DFT results

HSE06 gives Cd5 S1 Te4 (space group I-4, No. 82) (shear strain of +2.25% between the [001] and [110] directions) a lowest zone-center optical phonon frequency (negative if imaginary) of 43.56 cm⁻¹.
r2SCAN predicts that Ag3 Au3 In1 (space group P6_3/m, No. 176) (remark: metallic, and in good metals electrons carry most of the heat) has a ratio of bulk to shear moduli (K/G) of 4.32, a speed of longitudinal sound waves of 3.35 km/s, a v_t of 1.41 km/s, an average sound speed v_avg of 1.59 km/s, a Debye temperature of 181 K and an amorphous limit of the lattice thermal conductivity of 0.50 W m-1 K-1.
DD-RSH-CAM gives O vacancy in Ba2SrWO6 (space group C2/m) (site 8j at 0.04 0.27 0.32) (remark: further charges may be stable) a trap level E_t − E_v (2+/1+) of 4.56 eV, a trap depth E_c − E_t (2+/1+) of 1.05 eV and a trap level E_t − E_v (1+/0) of 5.05 eV.
r2SCAN predicts that Cr3 Mg2 S8 Ti1 (space group R-3m, No. 166) (300 K) has a phonon frequency below which 50% of the heat is carried of 58 cm⁻¹ and a phonon frequency below which 90% of the heat is carried of 142 cm⁻¹.
vdW-DF2 predicts that indium(III) bromide (space group C2/m, No. 12) has a calculated lowest direct bandgap of 1.76 eV.
r²SCAN+U predicts that Ca1 Ni1 O6 Ti2 (space group C2/c, No. 15) has a heat of formation of -2.9 eV atom⁻¹.
PET-MAD-S 1.6 (machine-learned potential) gives F1 H4 Na5 (space group R-3m, No. 166) a lowest zone-center optical phonon frequency (negative if imaginary) of 75.41 cm⁻¹.
HSE06 + spin-orbit coupling gives Ba1 Ca1 Sn1 (space group Pnma, No. 62) an intrinsic Seebeck coefficient along the a axis at 300 K of 385 μV K⁻¹, an intrinsic Seebeck coefficient along the a axis at 600 K of 114 μV K⁻¹, a Seebeck coefficient along b at zero doping and T = 300 K of -540 μV K⁻¹, a Seebeck coefficient along b at zero doping and T = 600 K of -320 μV K⁻¹ and a Seebeck coefficient along b at zero doping and T = 900 K of -233 μV K⁻¹.
r2SCAN predicts that F8 H2 Na2 Ru1 (space group C2/m, No. 12) has a magnitude of e²qQ/h at the Ru site of 250 MHz, a position of the highest-frequency peak in the ruthenium NQR spectrum of 72.8 MHz, a main component V_zz of the EFG tensor at H of 3.22 ×10²¹ V/m², a η of the EFG at H of 0.00, a magnitude of e²qQ/h at the H site of 0.223 MHz and a position of the highest-frequency peak in the hydrogen NQR spectrum of 0.167 MHz.
r²SCAN+rVV10 gives K1 Sb2 Se6 Tl3 (space group C2/m, No. 12) a main component V_zz of the EFG tensor at K of -2.08 ×10²¹ V/m², a η of the EFG at K of 0.43, a magnitude of e²qQ/h at the K site of 3.03 MHz, a position of the highest-frequency peak in the potassium NQR spectrum of 1.56 MHz, a main component V_zz of the EFG tensor at Sb of -11.7 ×10²¹ V/m² and a η of the EFG at Sb of 0.07.
LDA gives antimony pentachloride (space group P6_3/mmc, No. 194) a calculated minimum direct band gap of 1.135 eV.
r²SCAN+rVV10 gives As4 Ba2 Sr1 (space group Fdd2, No. 43) a ⟨V_Bader⟩(Ba) of 28.3 Å^3, a ⟨V_Bader⟩(Sr) of 21.2 Å^3 and a ⟨V_Bader⟩(As) of 35.5 Å^3.
r2SCAN predicts that HfVCo4 (space group F-43m) has a calculated fundamental gap including spin–orbit effects of 0.00 eV.
r²SCAN+U+rVV10 predicts that rubidium tetrachlorocuprate (space group Cmce, No. 64) has a Rb 4p orbital occupancy per atom of 6.0, a mean energy of the filled rubidium 4p states measured from the valence band edge of -9.17 eV, a Cu 3d orbital occupancy per atom of 9.3, a mean energy of the filled copper 3d states measured from the valence band edge of -3.49 eV, a Cl 3p orbital occupancy per atom of 5.7 and a mean energy of the filled chlorine 3p states measured from the valence band edge of -1.80 eV.
HSE06 predicts that kononovite (NaMg(SO4)F) has a calculated band gap of 7.9 eV.
r²SCAN+rVV10 predicts that hafnium trichloride (space group P6_3/mcm, No. 193) has a ρλ figure of merit along the worst transport axis of 383 ×10⁻¹⁶ Ω m².